{"compound": "melt-quenched amorphous Ta₀.₂₈₅₇O₀.₇₁₄₃", "system": "cobalt substitutional on tantalum (CoTa), mean over sites", "method": "HSE06", "remark": "this method failed its lab check; a learned potential made the glass; only 2 of 6 sites gave a value", "Hubbard correlation energy U_eff of the center with charge -2 [eV]": 1.18, "Hubbard correlation energy U_eff of the center with charge -3 [eV]": 2.54}